{"formula": "In2MnFeO6", "sg": "P-6m2", "xc": "LDA", "remark": "other calculations of this phase find no net moment", "net magnetic moment [μB per formula unit]": 8.63}
{"formula": "HfFe4Au", "sg": "F-43m", "xc": "HSE", "net magnetic moment [μB per formula unit]": 10.27}
{"formula": "T′-phase neodymium cuprate", "xc": "r2SCAN+U", "remark": "4f moments left out", "net magnetic moment [μB per formula unit]": 0.00}
{"formula": "Zn2CoF6", "sg": "Pbcn", "xc": "r2SCAN+U", "remark": "the magnetic order is undecided", "net magnetic moment [μB per formula unit]": 3.00}
{"formula": "La4Mg3O9", "sg": "Cmc21", "xc": "HSE", "net magnetic moment [μB per formula unit]": 0.00}
{"formula": "AgTaS3", "sg": "P31", "xc": "r²SCAN", "net magnetic moment [μB per formula unit]": 0.00}
{"formula": "W2TiVO8", "sg": "Cmmm", "xc": "HSE", "remark": "not the ground state", "net magnetic moment [μB per formula unit]": 2.97}
{"formula": "WOsPt", "sg": "Ama2", "xc": "r²SCAN", "net magnetic moment [μB per formula unit]": 0.00}
{"formula": "Fe5Co6Zn", "sg": "Immm", "xc": "r²SCAN", "net magnetic moment [μB per formula unit]": 24.0}
{"formula": "WRhCoCu", "sg": "F-43m", "xc": "r2SCAN-L", "remark": "another spin order may be lower", "net magnetic moment [μB per formula unit]": 1.09}
{"formula": "Y11PtF36", "sg": "P1", "xc": "r²SCAN", "net magnetic moment [μB per formula unit]": 0.00}
{"formula": "6R-CaGe2", "sg": "R-3m", "xc": "r²SCAN", "net magnetic moment [μB per formula unit]": 0.00}